DFT results

With PBE+D3(BJ), we obtain for hexagonal MoSSe (space group P-6m2) a unit-cell volume of 110.7 Å³ and a number of formula units Z of 2.
Calculations on rhombohedral CLi4STl2 (space group R-3m) with DFT (PBE) yield a volume of the conventional unit cell (hexagonal axes) of 438.5 Å³, a number of atoms in the cell of 24 and a volume per atom of 18.27 Å³.
Calculations on Ni3Sb4O6F6 (space group I-43m) with DFT (PBE) yield a unit cell volume (Z = 2) of 547.2 Å³.
Calculations on Cs2Ca2PAs (space group P4mm) with PBEsol+D3(BJ) yield a cell volume of 195.1 Å³ and a number of formula units Z of 1.
With HISS, we obtain for trigonal Al3As2GaN2 (space group P3m1) a unit cell volume (8 atoms) of 127.5 Å³ and a volume per atom of 15.94 Å³.
Calculations on orthorhombic F4KMo (space group Immm) with DFT (PBE) yield a unit cell volume of 414.0 Å³, a number of formula units Z of 4 and a volume per atom of 17.25 Å³.
With r2SCAN meta-GGA, we obtain for orthorhombic C2CdN2S2 (space group Pnnm) a cell volume V of 292.9 Å³, a number of formula units Z of 2 and a volume per atom of 20.92 Å³.
Calculations on tetragonal AuCdCuGeTe4 (space group I-4) with HSE06 hybrid DFT yield a cell volume (16 atoms) of 481.7 Å³.
With DFT (PBE), we obtain for monoclinic AlAsIn2N2 (space group Cm) a volume of the conventional unit cell of 418.8 Å³ and a number of atoms in the cell of 24.
With DFT (PBEsol), we obtain for monoclinic CoFeMnPd8 (space group Cm) a unit cell volume (22 atoms) of 306.3 Å³ and a volume per atom of 13.92 Å³.
Calculations on cubic AuCl3Cs4 (space group Pm-3m) with r2SCAN meta-GGA yield a cell volume of 352.7 Å³ and a number of atoms in the cell of 8.
Calculations on rhombohedral C2HfSi (space group R3m) with DFT (PBE) yield a volume of the conventional unit cell (hexagonal axes) of 160.5 Å³, a number of atoms in the cell of 12 and a volume per atom of 13.38 Å³.
With r2SCAN meta-GGA, we obtain for hexagonal AuLiSn (space group P6_3/mmc) a cell volume V of 115.9 Å³, a number of atoms in the cell of 6 and a volume per atom of 19.32 Å³.
Calculations on hexagonal MoNbSi (space group P-62m) with PET-OMat-S (machine-learned potential) yield a unit cell volume (9 atoms) of 140.3 Å³ and a volume per atom of 15.59 Å³.
With r2SCAN meta-GGA, we obtain for monoclinic SbSe2Tl (space group C2/m) a cell volume (16 atoms) of 465.3 Å³.
With DFT (PBEsol), we obtain for monoclinic NbO8TaW2 (space group Pm) a cell volume of 136.1 Å³, a number of formula units Z of 1 and a volume per atom of 11.34 Å³.